Simulation summary

[r²SCAN+rVV10] Li2MgAs2 (space group Cm) (remark: the crystal is unstable): energy release (−ΔE) on reactive uptake of O2 = 9.90 eV per molecule